DFT results

Q: What does r2SCAN give for KUO3Br (Cmcm)?
A: The energy above the ground-state hull is 0.0 meV per atom, the atomisation energy per atom is 5.53 eV per atom, the density is 5.20 g/cm³ and the formation energy with SOC is -2.861 eV per atom.

Task: estimate the r2SCAN+U result for Np2LaO6 (P-1).
Answer: energy above the ground-state hull 11 meV per atom and density 9.46 g/cm³